## CdSnBr6 (space group R-3)
r2SCAN meta-GGA results
volume of the conventional unit cell (hexagonal axes): 721.3 Å³
number of formula units Z: 3